AgMnP2O8 in P21/c was studied in r²SCAN+U, where its Debye mean of the sound speeds equals 3.58 km/s, its highest sound speed in any direction equals 7.63 km/s, its lowest sound speed in any direction equals 2.34 km/s, its acoustic impedance of a polycrystal equals 24.8 MRayl and its least lattice thermal conductivity at 300 K by Cahill's model equals 1.16 W/(m K).